DFT results

Formula, Symmetry, Theory, Remark, Pugh's ductility index (B/G), Longitudinal speed of sound [km s⁻¹], Transverse sound velocity [km s⁻¹], Average elastic wave velocity vm [km s⁻¹], ΘD [K], Minimum lattice thermal conductivity κ_min [W/m-K]
Sr3Ga8Al3, Immm, DFT (r2SCAN), "metallic, and in good metals electrons carry most of the heat", 2.13, 4.19, 2.25, 2.52, 272, 0.64